First-principles data

Au2TiAl (space group Fm-3m, no. 225)
functional: PET-OMat-S (machine-learned potential)
unit cell volume (Z = 4): 269.6 Å³
volume per atom: 16.85 Å³

Rb2CoI4 (space group P2_1/m, no. 11)
functional: r2SCAN+U+rVV10
unit cell volume: 589.4 Å³
number of formula units Z: 2
volume per atom: 42.10 Å³

Tl2TeBr6 (space group P4/mnc, no. 128)
functional: vdW-DF2
unit cell volume: 664.4 Å³
number of atoms in the cell: 18

Pd3Zn2 (space group P4/mmm)
functional: r2SCAN meta-GGA
unit cell volume: 141.3 Å³
number of formula units Z: 2
volume per atom: 14.13 Å³

In2BP2Sb (space group P3m1, no. 156)
functional: HSE06 hybrid DFT
unit cell volume: 141.4 Å³
number of atoms in the cell: 6
volume per atom: 23.57 Å³

CuAgGa2O4 (space group P2/m)
functional: PET-OMAD-S (machine-learned potential)
unit cell volume (Z = 1): 91.41 Å³

In4SSe3Te2 (space group R3m, no. 160)
functional: r2SCAN+D3(BJ)
unit cell volume (hexagonal axes): 801.4 Å³
number of atoms in the cell: 30

CoPdNi2Ge4 (space group Pm, no. 6)
functional: PET-OMat-S (machine-learned potential)
unit cell volume: 114.1 Å³
number of atoms in the cell: 8

Na3LiS4 (space group P-3m1, no. 164)
functional: DFT (PBEsol)
unit cell volume: 161.9 Å³
number of atoms in the cell: 8

Fe2Pt3Ni3 (space group Pmmm, no. 47)
functional: DFT-LDA
unit cell volume (8 atoms): 98.03 Å³
volume per atom: 12.25 Å³

InGa3O6 (space group Cm, no. 8)
functional: MACE-MPA-0+D3(BJ) (machine-learned potential)
unit cell volume: 232.8 Å³
number of formula units Z: 2

hafnium titanate (space group P-3m1, no. 164)
functional: DFT (PBEsol)
unit cell volume (12 atoms): 322.0 Å³
volume per atom: 26.83 Å³

AuBiSe2 (space group P3m1, no. 156)
functional: PET-OMat-S (machine-learned potential)
unit cell volume: 127.6 Å³
number of atoms in the cell: 4
volume per atom: 31.89 Å³

cubic perovskite cesium triiodogermanate
functional: WC
unit cell volume (Z = 1): 203.3 Å³

GaAlNP (space group P3m1, no. 156)
functional: r2SCAN meta-GGA
unit cell volume (Z = 2): 122.3 Å³

BaSrCaSiCl2 (space group Imm2, no. 44)
functional: HSE06 hybrid DFT
unit cell volume (Z = 2): 392.9 Å³

Cs2KYAs2 (space group Ibam)
functional: r2SCAN+rVV10
unit cell volume (24 atoms): 917.3 Å³
volume per atom: 38.22 Å³

NaCaLuH6 (space group P-6)
functional: r2SCAN meta-GGA
unit cell volume: 96.75 Å³
number of formula units Z: 1
volume per atom: 10.75 Å³

GaAlBi2 (space group P-4m2, no. 115)
functional: DFT-LDA
unit cell volume: 122.8 Å³
number of formula units Z: 1

strontium zincate (space group Pnma, no. 62)
functional: r2SCAN+U
unit cell volume: 220.0 Å³
number of formula units Z: 4
volume per atom: 13.75 Å³

CrMoIr2 (space group P2/m)
functional: PET-OMat-S (machine-learned potential)
unit cell volume (8 atoms): 112.7 Å³
volume per atom: 14.09 Å³

Na4Li2GeSbS2 (space group Pm)
functional: vdW-DF3-opt2
unit cell volume (Z = 1): 218.8 Å³
volume per atom: 21.88 Å³

Ta3Nb2ReRu4 (space group R-3m, no. 166)
functional: DFT (PBE)
unit cell volume (hexagonal axes): 484.2 Å³
number of formula units Z: 3

WSnSSe3 (space group Pmn2_1, no. 31)
functional: r2SCAN+rVV10
unit cell volume (12 atoms): 277.9 Å³
volume per atom: 23.16 Å³

Na3ZnO(PO4) (space group P21/c)
functional: r2SCAN meta-GGA
unit cell volume: 520.4 Å³
number of atoms in the cell: 40

Ra2YAuO6 (space group Fm-3m, no. 225)
functional: r2SCAN meta-GGA
unit cell volume: 609.6 Å³
number of atoms in the cell: 40

Sr2IrNiO6 (space group I4/m, no. 87)
functional: DFT (PBE)
unit cell volume: 247.8 Å³
number of atoms in the cell: 20

Cs2Ca(CO3)2 (space group R-3m, no. 166)
functional: r2SCAN meta-GGA
unit cell volume (hexagonal axes): 544.2 Å³
number of atoms in the cell: 33

RaCuSi2O6 (space group P4/mmm, no. 123)
functional: r2SCAN+rVV10
unit cell volume (Z = 2): 287.8 Å³

Y8Fe2As9 (space group C2/m)
functional: DFT (PBE)
unit cell volume (Z = 2): 874.8 Å³

Mg3ZnO4 (space group P4/mmm)
functional: CHGNet 0.3.0 (machine-learned potential)
unit cell volume: 78.26 Å³
number of formula units Z: 1

YInOS2 (space group P4/nmm, no. 129)
functional: DFT (PBEsol)
unit cell volume: 188.0 Å³
number of formula units Z: 2